Calculated properties

At the r2SCAN+rVV10 level, a hexagonal SrAgP(10-10)/cubic ScNiSb(100) stack shows a work of separation of 1.47 J/m², a shortest distance across of 2.31 Å and an interface dipole of -0.332 eV.
According to r2SCAN+rVV10, a tetragonal SrTiN2(001)/cubic CdF2(111) stack has a work of separation of 0.68 J/m², a shortest distance across of 2.48 Å and an interface dipole of -1.50 eV.